trigonal Sr3Al2HfO9 (strontium aluminum hafnium oxide) (P-3m1, trigonal) by r2SCAN meta-GGA → electronic density of states at the Fermi level N(EF) 0.33 per eV per atom
orthorhombic La2PtIn intermetallic (Cmcm, orthorhombic) by r2SCAN meta-GGA → electronic density of states at the Fermi level N(EF) 0.80 per eV per atom
tetragonal BaScGe (barium scandium germanide) (P4/nmm, tetragonal) by r²SCAN+rVV10 → electronic density of states at the Fermi level N(EF) 0.40 per eV per atom
orthorhombic LaCu2Zn10 intermetallic (Fmmm, orthorhombic) by r2SCAN meta-GGA → electronic density of states at the Fermi level N(EF) 0.28 per eV per atom